In3PdBa2 (space group Cm, monoclinic) by r2SCAN -> shear elastic modulus 14.1 GPa, tensile modulus 37.2 GPa, ν 0.32, calculated density 6.47 g/cm3, inverse volume compressibility 30.7 GPa, universal elastic anisotropy index 3.9
ordered AgTe0.5S0.5 (space group C2, monoclinic) by r2SCAN -> ε′(633 nm) -2.1, imaginary dielectric function ε2(633 nm) 11
Ga2HgSe2, (010) thin film, ~9 Å slab cut parallel to {11-20} of the hexagonal parent structure, with S occupying the outermost Se sites by HSE06 -> calculated Eg^dir 1.565 eV
Nb4IrCo2Se12 (space group C2/m, monoclinic) by r2SCAN+rVV10 -> centroid of the occupied Se 4p PDOS (EF = 0) -3.27 eV
Ga5AgS8 (space group P-42m, tetragonal) by r2SCAN -> bulk modulus 45 GPa
CoLuPO (space group P4/nmm, tetragonal), +1.5% biaxial strain parallel to (001) by PBEsol -> volume 14 Å^3/atom
Ba2RuInO6 (space group Fm-3m), Sn substituting for In, 1 in 4 by r2SCAN+rVV10 (remark: not the ground state) -> substitutional energy 0.2 eV
MgS1−xTex (x = 0.125)/InP interface, strained to InP (110) by HSE06 + spin-orbit coupling -> valence band offset (first layer relative to the second layer) -1.000 eV, calculated band gap Eg of the first layer 3.142 eV, calculated band gap Eg of the second layer 1.384 eV
beta-tungsten silicide, Si vacancy defect, at the chemical potential limit most favorable to the defect by r2SCAN with HSE06 band edges (remark: further charges may be stable) -> defect formation energy E^f for a mid-gap Fermi level -0.81 eV
Ti11Fe5Ca16O47 (space group P1, triclinic) by r2SCAN+U -> Ti–O nearest-neighbor distance 1.79 Å, Fe–O nearest-neighbor distance 1.84 Å, Ca–O nearest-neighbor distance 2.28 Å
Ga2Ta3Zr (space group Fmm2, orthorhombic) by LDA -> density of states within about 0.2 eV of the Fermi energy 0.504 states/eV per atom
ScCsCl2F2 (space group P4/mmm, tetragonal) by r2SCAN+rVV10 -> E above hull 18 meV per atom, cohesive energy (E_coh) 4.84 eV per atom, calculated density 3.30 g/cm3
AlRu2Sc (space group Imm2, orthorhombic) by r2SCAN -> (ρλ)_max (worst transport axis) 25.0 ×10⁻¹⁶ Ω m²
In2Al2P3Sb (space group R3m) by r2SCAN -> volume 25 Å^3/atom
IrNiSe4 (space group C2/m, monoclinic) by r2SCAN+rVV10 -> DOS at EF with SOC 0.35 per eV per atom
gadolinium zirconate (Gd2Zr2O7) (space group C2/m, monoclinic), calculated at 300 K by r2SCAN -> 50% thermal conductivity accumulation frequency at 100 nm grain size 57 1/cm, 90% thermal conductivity accumulation frequency at 100 nm grain size 306 1/cm
NbTa2(10-10) surface (space group P-3m1, trigonal), 4.0 Å thick by PBEsol -> density of states within about 0.2 eV of the Fermi energy 1.652 states/eV per atom
CuAu-ordered copper indium disulfide, +1.6% biaxial strain parallel to (001) by rMS-RPBEl -> E_onset (α = 10 μm⁻¹) 1.622 eV, spectral reflectance at 589 nm 23.77 %, 589 nm refractive index 2.680, extinction coefficient at 589 nm 0.720, 193 nm refractive index 1.827, extinction coefficient at 193 nm 1.616 [lab value: unstrained CuInS2 (chalcopyrite, I-42d): refractive index 2.6]
SnMnBiO6(110) surface (space group P42nm, tetragonal), outermost layer O, subsurface O, O and Bi2Mn2Sn2O6, from the bulk band edges by r2SCAN -> valence band maximum below the vacuum level 6.3 eV
C10H15ClN4O2S (space group P-1, triclinic) by r2SCAN+rVV10 -> principal component of the electric field gradient at the sulfur site 20.7 ×10²¹ V/m², S quadrupolar asymmetry parameter ηQ 0.82, magnitude of e²qQ/h at the S site 34.7 MHz, frequency of the uppermost S NQR line 19.2 MHz, principal component of the electric field gradient at the chlorine site 4.03 ×10²¹ V/m², Cl quadrupolar asymmetry parameter ηQ 0.77
Zn15Mg2Y2 (space group R-3m, rhombohedral) by r2SCAN -> number of electrons outside the atoms per formula unit 0.06
Al2La6GeS14 (space group P3, trigonal) by r2SCAN -> principal component of the electric field gradient at the germanium site -1.78 ×10²¹ V/m², Ge quadrupolar asymmetry parameter ηQ 0.00, magnitude of e²qQ/h at the Ge site 8.43 MHz, frequency of the uppermost Ge NQR line 1.41 MHz
dititanium trioxide (Ti2O3) (space group Cc, monoclinic) by r2SCAN+U -> calculated density 4.22 g/cm3 [lab value: Ti2O3 (corundum, R-3c): density 4.49 g/cm³]
body-centered cubic Ta(110)/monoclinic MgWO4(010) by r2SCAN+rVV10 -> shortest film–substrate distance 2.15 Å, interface dipole potential 1.35 eV
Au2SrS2 (space group I41/amd, tetragonal), Au self-interstitial by HSE06 -> (1+/0) charge transition level above the VBM 1.76 eV, (1+/0) charge transition level below the CBM 0.67 eV, (0/1−) charge transition level above the VBM 2.08 eV, (0/1−) charge transition level below the CBM 0.34 eV, (1−/2−) charge transition level above the VBM 2.30 eV, (1−/2−) charge transition level below the CBM 0.13 eV
ScAl4As3Se3 (space group Pmm2) by r2SCAN -> heat of formation -0.8 eV per atom
ZrHfSe4 (space group C2/m) by r2SCAN+rVV10 (remark: without LO-TO splitting) -> ω_max(Γ) 242 1/cm
Al4GaP4As(010) surface (space group Cm, monoclinic), 5.8 Å thick by r2SCAN+D4 -> valence band maximum below the vacuum level 5.7 eV
hexagonal LaSeF(10-10)/tetragonal CaHCl(001) by r2SCAN+rVV10 -> interface separation energy 0.444 J m-2, shortest film–substrate distance 2.19 Å, interface dipole potential -0.726 eV
Bi2In2Ca (space group P63/mmc, hexagonal) by HSE06 -> heat of formation -0.4 eV per atom
Pd2Ti4N (space group Fd-3m, cubic) by r2SCAN -> principal component of the electric field gradient at the nitrogen site 0.52 ×10²¹ V/m², N quadrupolar asymmetry parameter ηQ 0.00, magnitude of e²qQ/h at the N site 0.258 MHz, frequency of the uppermost N NQR line 0.193 MHz
Cs2Cd2SnTe4 (space group C2/m), -2% uniaxial strain along [100] by PBEsol -> static εr 22